Calculated properties

1. Ba$_3$SnS$_5$ [P4/ncc], (111) slab: DFT (r2SCAN) surface energy γ 0.50 J/m^2
2. CdAlSbTe [R3m], (11$\bar{2}$0) slab, terminated by CdAlSbTe over CdAlSbTe: r2SCAN+rVV10 surface energy γ 0.52 J/m^2
3. FePd5 [Cmmm], (131) surface: DFT (r2SCAN) surface energy γ 1.58 J/m^2
4. Sr$_2$ZnO$_3$ [Pnma], (100) slab, terminated by O over Sr: DFT (r2SCAN) surface energy γ 1.21 J/m^2
5. La$_2$Zn$_5$Al [Amm2], (113) slab: DFT (PBEsol) surface energy γ 1.19 J/m^2
6. CuSi2 [Fm-3m], (100) surface: DFT (r2SCAN) surface energy γ 0.69 J/m^2
7. HfNbMn$_2$ [Fm$\bar{3}$m], (110) slab, thickness t = 4.3 Å: DFT (r2SCAN) (remark: doubtful: it includes the strain energy of another functional's geometry) surface energy γ 1.90 J/m^2
8. La$_3$Nb$_2$N$_5$Se$_2$ [I4/mmm], (101) slab, terminated by half a layer of La over N: DFT (r2SCAN) surface energy γ 1.07 J/m^2
9. MgSiAsP [Cc], (110) slab: DFT (r2SCAN) surface energy γ 0.99 J/m^2
10. HfTi$_5$N$_5$ [C2/m], (201) slab: DFT (r2SCAN) surface energy γ 2.09 J/m^2
11. Sc$_2$GeTe$_4$ [C2/m], (40$\bar{1}$) slab: r2SCAN+rVV10 surface energy γ 0.37 J/m^2
12. beta-GaO(OH) [Pmn21], (010) surface: DFT (r2SCAN) surface energy γ 0.71 J/m^2